Calculations on K$_2$O$_6$BrCl (R3m) with SevenNet-0 (machine-learned potential) yield a bulk modulus B of 13 GPa.